Simulation summary

We ran rev-vdW-DF2 on Sn₃S₄Te₂ [P3m1] and found that its volume is 25.8 Å³/atom.